Simulation summary

| crystal | space group | method | superconducting critical temperature Tc (isotropic Migdal–Eliashberg, r2SCAN) [K] |
|---|---|---|---|
| ScHf3N4 | R-3m | isotropic Eliashberg theory in r2SCAN | 7.2 |